Simulation summary

| Crystal | Symmetry | System | Theory | Result |
|---|---|---|---|---|
| YIrBi | P31m, no. 157 | neutral vacancy on the bismuth sublattice (V_Bi), 27 atoms per supercell | DFT (r2SCAN) | density of states within about 0.4 eV of the Fermi level 0.444 states/eV per atom |
| Gd2Ni8PbGe | Immm, no. 71 | - | DFT-PBEsol | density of states within about 0.4 eV of the Fermi level 0.776 states/eV per atom; spin polarisation near the Fermi level -0.01 %; largest spin moment on one atom 6.951 μB |